Crystal & Space group & Case & Functional & C-site substitutional solution enthalpy of N [eV] & Solution energy of N on the C site at saturation [eV] & Change in supercell volume on replacing one carbon atom with nitrogen [Å^3] \\
\hline
TaNb5C4 & C2/m & dilute N solute & r²SCAN & -2.39 & 0.18 & -1.4 \\